Simulation summary

Q: What does r2SCAN give for KNaS in Pnma, #62 (remark: without LO-TO splitting)?
A: The highest-frequency Γ mode without LO–TO splitting is 230 cm-1.